First-principles data

tetragonal Fe$_{4}$CoSiB$_{2}$ in I4/mcm by r2SCAN meta-GGA => formation energy per atom -0.22 eV/atom
tetragonal AgGa$_{3}$As$_{2}$Se$_{2}$ in P-4m2 by r2SCAN meta-GGA => formation energy per atom -0.48 eV/atom
gamma-LiAlSiO$_{4}$ by r2SCAN meta-GGA => ion-clamped dielectric constant 2.46, ε$_{ionic}$ 2.80, refraction index 1.57, Δn 0.010, normal-incidence reflectance below the band gap 0.049, electronic polarizability 6.30 Å³ per formula unit; vs measured: LiAlSiO4 (eucryptite): size of the birefringence 0.014 (at 589 nm); LiAlSiO4 (α-eucryptite): refractive index 1.572 (single crystal, at 589 nm, single value)
rhombohedral Ti$_{7}$MoC$_{4}$ in R3m by GGA-PBEsol => D(E) averaged from about 0.4 eV below to about 0.4 eV above E$_{F}$ 0.651 states/eV per atom
hexagonal Mg$_{6}$AgAl$_{2}$ in P-62m by r2SCAN meta-GGA => formation energy per atom -0.05 eV/atom
monoclinic K$_{5}$UO$_{6}$ in C2/m by HSE06 hybrid DFT => max abs(m) in O atomic spheres 0.16 μ_B
rhombohedral RuNiCu$_{2}$ in R3m, (11-20)-oriented surface, 6.4 Å slab by HSE03 (remark: doubtful: the cells may be in different spin or electronic states, so their differences needn't come from the stated change) => work function 4.36 eV
tetragonal BaAu$_{4}$In$_{2}$ in I4/mcm by r2SCAN meta-GGA => Re(ε) at 633 nm -5.7, imaginary part of the relative permittivity at 633 nm 22
orthorhombic Ba$_{3}$Mg$_{3}$Ag$_{2}$ in Pnma by r2SCAN meta-GGA => density of electronic states at ε$_{F}$ 0.62 per eV per atom
trigonal Nb$_{2}$Co$_{4}$Al$_{3}$ in P-3m1 by GGA-PBEsol => computed band gap E$_{g}$ 0.00 eV
orthorhombic K$_{2}$CuCl$_{3}$ in Pnma, conduction electrons by HSE06 with spin–orbit coupling => thermoelectric power at 300 K and a carrier density of 1e+18 cm⁻³ -383 μV/K, thermoelectric power at 300 K and a carrier density of 1e+19 cm⁻³ -194 μV/K, thermoelectric power at 300 K and a carrier density of 1e+20 cm⁻³ -63 μV/K
3R-MoS$_{2}$ in R3m by DD-RSH-CAM => computed band gap E$_{g}$ 1.45 eV
Pnnm CuSe$_{2}$ (010)/R-3m CaGa$_{2}$As$_{2}$ (10-14) stack by r2SCAN+rVV10 with HSE06 band edges (remark: this method failed a lab check: a barrier's change between two metals on one substrate) => electron injection barrier 1.15 eV, hole injection barrier -0.74 eV
monoclinic Y$_{5}$Ge$_{2}$O$_{12}$ in C2/m, -3.6% [100] uniaxial strain by r2SCAN meta-GGA => cell length a 11.80 Å, unit-cell edge length b 5.809 Å, unit cell dimension c 7.253 Å, density ρ 5.439 g/cc, ⟨d$_{NN}$⟩ 2.057 Å, shortest bond length from Y to its first coordination sphere 2.233 Å
tetragonal SrGa$_{2}$B$_{2}$N in I4/mmm, under 5 GPa pressure by GGA-PBEsol => cell volume per atom 12.7 Å3/atom
trigonal Li$_{3}$GdS$_{3}$ in P-31m by r2SCAN meta-GGA => formation energy per atom -1.80 eV/atom
orthorhombic Pd$_{5}$PtSn$_{4}$ in Immm by r2SCAN meta-GGA => 5p orbital population per Sn atom (occupied states) 2.6, Sn 5p-band center vs. E$_{F}$ (occupied states) -3.73 eV
B2AsSb in P-4m2 by GGA-PBEsol (remark: without LO-TO splitting) => highest Γ-point phonon frequency 674 1/cm
CrAl in P4/nmm by r2SCAN meta-GGA => shortest Cr–Cr bond length 2.52 Å, nearest-neighbour Cr–Al distance 2.60 Å
orthorhombic Mn$_{3}$NiAl$_{4}$ in Pmmm by r2SCAN meta-GGA => ρλ product along the least favorable axis 33.3 ×10⁻¹⁶ Ω m²
CoNi5 in C2/m, -2% biaxial strain in the (001) plane by GGA-PBEsol => computed band gap E$_{g}$ 0.00 eV
tetragonal Li$_{2}$PdH$_{2}$ in I4/mmm by r2SCAN meta-GGA => 4d-projected local density of states at the Fermi level per eV per palladium atom 0.079, 1s-projected local density of states at the Fermi level per eV per hydrogen atom 0.019
tetragonal CuCd$_{2}$GaS$_{4}$ in I-4 by DFT-LDA => harmonic mean of the directional hole effective masses 0.238 m0
trigonal K$_{2}$Na$_{4}$PI$_{3}$ in P-3m1 by HSE06 hybrid DFT => computed band gap E$_{g}$ 1.07 eV
tetragonal CsRbSr$_{2}$P$_{2}$ in P4mm by GGA-PBEsol => lowest zone-center optical phonon frequency (negative if imaginary) 30.11 1/cm
hexagonal HoRh$_{6}$Ge$_{4}$ in P-6m2 by r2SCAN meta-GGA => density of electronic states at ε$_{F}$ 0.35 per eV per atom
P-6m2 WC (11-20)/R-3c CaCO$_{3}$ (0001) interface by r2SCAN+rVV10 => shortest interatomic distance across the interface 2.06 Å, interface dipole potential step ΔV 0.779 eV
monoclinic SbAlBr$_{6}$ in C2/m by r2SCAN+D3(BJ) => computed band gap E$_{g}$ 3.07 eV
triclinic Pb$_{2}$B$_{2}$O$_{5}$ in P1, conduction electrons by r2SCAN with spin–orbit coupling => thermoelectric power at 600 K and a carrier density of 1e+18 cm⁻³ -639 μV/K, thermoelectric power at 600 K and a carrier density of 1e+19 cm⁻³ -441 μV/K, thermoelectric power at 600 K and a carrier density of 1e+20 cm⁻³ -248 μV/K, thermoelectric power at 600 K and a carrier density of 1e+21 cm⁻³ -80 μV/K
monoclinic Eu$_{2}$(CN$_{2}$)Cl$_{2}$ in C2/m by r2SCAN meta-GGA => ratio of bulk modulus to shear modulus 2.48, longitudinal acoustic velocity 3.92 km s⁻¹, shear wave velocity 2.01 km s⁻¹, average acoustic velocity 2.25 km s⁻¹, Θ$_{D}$ 245 K, amorphous limit of the lattice thermal conductivity 0.59 W/m-K
cubic ScAu$_{5}$ in F-43m by vdW-DF3-opt2 => cell volume per atom 18.8 Å3/atom
monoclinic Be$_{2}$Si$_{2}$As$_{3}$P in C2, Al$_{Si}$ by HSE06 hybrid DFT => trap level E$_{t}$ − E$_{v}$ (0/-1) 0.05 eV, trap depth E$_{c}$ − E$_{t}$ (0/-1) 1.56 eV